Computed values

At the r²SCAN+rVV10 level, monoclinic Tl₂SiTe₂Se (space group P2₁/c) shows a cell volume per atom of 31.1 Å^3/atom.